Simulation summary

Q: What does r2SCAN give for La₂Zn₃Ga₅ (#115)?
A: The enthalpy of formation is -0.56 eV per atom.